DFT results

r2SCAN+rVV10 predicts that C22H15NOS (space group P-1) has an energy above the convex hull of 206 meV atom⁻¹, a cohesive energy of the solid of 5.38 eV atom⁻¹ and a mass per unit volume of 1.46 g/cc.

r2SCAN+rVV10 predicts that Sr4BiAt5 (space group C2/m) has an energy above the convex hull of 0.0 meV atom⁻¹, a mass per unit volume of 5.81 g/cc and a formation energy per atom including spin-orbit coupling of -1.448 eV atom⁻¹.

r2SCAN+rVV10 predicts that Ba3Hf2Se7 (space group I4/mmm) has an energy above the convex hull of 50 meV atom⁻¹, a cohesive energy of the solid of 5.22 eV atom⁻¹, a mass per unit volume of 6.18 g/cc and a formation energy per atom including spin-orbit coupling of -1.972 eV atom⁻¹.

r2SCAN meta-GGA gives Eu(BH4)2 (space group Pbcn) an energy above the convex hull of 6 meV atom⁻¹, a cohesive energy of the solid of 3.43 eV atom⁻¹ and a mass per unit volume of 2.87 g/cc.

r2SCAN+rVV10 predicts that Tl3ScSb2Se6 (space group C2/m) has an energy above the convex hull of 1 meV atom⁻¹, a cohesive energy of the solid of 3.50 eV atom⁻¹, a mass per unit volume of 6.94 g/cc and a formation energy per atom including spin-orbit coupling of -0.706 eV atom⁻¹.

r2SCAN meta-GGA predicts that Li2CuHgF8 (space group C2/m) has an energy above the convex hull of 53 meV atom⁻¹, a cohesive energy of the solid of 3.22 eV atom⁻¹, a mass per unit volume of 5.07 g/cc and a formation energy per atom including spin-orbit coupling of -2.014 eV atom⁻¹.

r2SCAN+rVV10 gives Rb2ScPuS4 (space group P2/m) an energy above the convex hull of 19 meV atom⁻¹, a cohesive energy of the solid of 4.70 eV atom⁻¹, a mass per unit volume of 4.66 g/cc and a formation energy per atom including spin-orbit coupling of -1.961 eV atom⁻¹.

r2SCAN+rVV10 gives Cs7O2Br3 (space group I4/mmm) an energy above the convex hull of 57 meV atom⁻¹, a cohesive energy of the solid of 2.90 eV atom⁻¹ and a mass per unit volume of 4.23 g/cc.